Crystal	Symmetry	Functional	Cell volume V [Å³]	Number of formula units Z
BeZn3SeTe2S	Pmm2	optB88-vdW	190.1	1